Simulation summary

* Pt₄Ga₃Al [R3, No. 146]: r2SCAN λ_dip (reflectance) 620 nm, R at the reflectance dip 47 %
* Ba₃N₂ [P3̄m1, No. 164]: r2SCAN+rVV10 λ_dip (reflectance) 560 nm, R at the reflectance dip 19 %
* Sc₃SnB [Pm3̄m, No. 221]: r2SCAN λ_dip (reflectance) 570 nm, R at the reflectance dip 45 %
* La₆GeP₂Se₃ [C2/m, No. 12]: r2SCAN+rVV10 λ_dip (reflectance) 610 nm, R at the reflectance dip 21 %
* BaRu2In9 [P6/mmm]: r2SCAN λ_dip (reflectance) 650 nm, R at the reflectance dip 55 %
* Fe₂Rh [Cmcm, No. 63]: r2SCAN λ_dip (reflectance) 470 nm, R at the reflectance dip 55 %
* Mg₃Ag₄In₂Ga₂ [P3̄m1, No. 164]: r2SCAN λ_dip (reflectance) 610 nm, R at the reflectance dip 67 %
* BaGaSn [P-6m2]: r2SCAN λ_dip (reflectance) 470 nm, R at the reflectance dip 36 %
* La6RhPt5 [C2/m]: r2SCAN λ_dip (reflectance) 480 nm, R at the reflectance dip 34 %
* Ca₂Rh₅AgB₂ [P4/mbm, No. 127]: r2SCAN λ_dip (reflectance) 670 nm, R at the reflectance dip 53 %
* LaMg₄Si₂ [P4₂/mnm, No. 136]: r2SCAN λ_dip (reflectance) 480 nm, R at the reflectance dip 50 %
* SrAg₂Sn₂ [I4/mmm, No. 139]: r2SCAN λ_dip (reflectance) 480 nm, R at the reflectance dip 41 %
* NiRuAs [F4̄3m, No. 216]: r2SCAN λ_dip (reflectance) 390 nm, R at the reflectance dip 39 %
* PdCu4Ag [F-43m]: r2SCAN λ_dip (reflectance) 720 nm, R at the reflectance dip 57 %
* Sc₈GeP₃Se₄ [R3̄m, No. 166]: r2SCAN λ_dip (reflectance) 490 nm, R at the reflectance dip 30 %
* Hf₂Ru₅GaB₂ [P4/mbm, No. 127]: r2SCAN λ_dip (reflectance) 660 nm, R at the reflectance dip 43 %
* Ca₂MgPd₅Zn₂ [P4/mbm, No. 127]: r2SCAN λ_dip (reflectance) 520 nm, R at the reflectance dip 52 %
* Cu₃Si₂ [R3̄m, No. 166]: r2SCAN λ_dip (reflectance) 630 nm, R at the reflectance dip 67 %
* Lu₃TlC [Pm3̄m, No. 221]: r2SCAN λ_dip (reflectance) 450 nm, R at the reflectance dip 41 %
* Mg2ZrZn3 [P4/mmm]: r2SCAN λ_dip (reflectance) 420 nm, R at the reflectance dip 58 %
* Sc₆Ni₅ [Immm, No. 71]: r2SCAN λ_dip (reflectance) 520 nm, R at the reflectance dip 37 %
* KTl₂IrBr₈ [P2/m, No. 10]: r2SCAN+rVV10 λ_dip (reflectance) 540 nm, R at the reflectance dip 13 %
* Sr₂Zn₄InAl₃ [P4̄m2, No. 115]: r2SCAN λ_dip (reflectance) 690 nm, R at the reflectance dip 50 %
* LaIr2Sn2 [I4/mmm]: r2SCAN λ_dip (reflectance) 700 nm, R at the reflectance dip 40 %
* Sr₂MnPtO₆ [I4/m, No. 87]: r2SCAN+U λ_dip (reflectance) 430 nm, R at the reflectance dip 18 %
* Ca₄Mg₃Au [P4/mmm, No. 123]: r2SCAN λ_dip (reflectance) 540 nm, R at the reflectance dip 53 %
* MgPt2Au [P4/mmm]: r2SCAN λ_dip (reflectance) 520 nm, R at the reflectance dip 56 %
* ZrZn [Pm-3m]: r2SCAN λ_dip (reflectance) 440 nm, R at the reflectance dip 50 %
* CaRh₃O₄ [Pm3̄n, No. 223]: r2SCAN λ_dip (reflectance) 580 nm, R at the reflectance dip 25 %
* Lu₃NiGa₅ [P6̄2m, No. 189]: r2SCAN λ_dip (reflectance) 480 nm, R at the reflectance dip 49 %
* FrNbTe₃ [P6₃mc, No. 186]: r2SCAN+rVV10 λ_dip (reflectance) 510 nm, R at the reflectance dip 23 %
* ScMg₂Pt [F4̄3m, No. 216]: r2SCAN λ_dip (reflectance) 630 nm, R at the reflectance dip 37 %